compound & symmetry & functional & remark & calculated onset above band gap [eV] & onset of direct absorption at 10 per μm [eV] & direct absorption at 589 nm [per μm] & efficiency of an ideal solar cell 0.5 μm thick by direct absorption [%] \\
\hline
Ca3 Er2 N6 Pu1 & C2/m & r2SCAN shifted to the HSE06 gap & 4f levels left out & 0.29 & 2.70 & 4.6 & 21.5 \\
K6MnSe4 & P63mc & r2SCAN+rVV10 shifted to the HSE06 gap & - & 0.08 & 3.85 & 0.00 & 9.5 \\
Tl$_3$Bi$_2$ScTe$_6$ & C2/m, no. 12 & r2SCAN+rVV10 shifted to the HSE06 gap & - & 0.37 & 1.90 & 30 & 21.8 \\
Se5 Tl4 U1 & I4/m & r2SCAN shifted to the HSE06 gap + SOC & - & 0.01 & 1.45 & 16 & 33.1 \\
Sb$_2$AsS$_2$ & C2/m, no. 12 & r2SCAN+rVV10 shifted to the HSE06 gap & - & 0.26 & 1.82 & 17 & 16.6 \\
LiIn$_2$GaI$_4$ & P2/m, no. 10 & r2SCAN+rVV10 shifted to the HSE06 gap & - & 0.32 & 2.67 & 2.9 & 22.9 \\
Ba$_5$V$_5$O$_{14}$ & C2, no. 5 & r2SCAN+U shifted to the HSE06 gap & - & 0.02 & 2.07 & 19 & 23.0 \\
Ruddlesden-Popper Ba$_3$Zr$_2$S$_7$ & I4/mmm, no. 139 & r2SCAN+rVV10 shifted to the HSE06 gap & - & 0.40 & 2.49 & 0.81 & 17.4 \\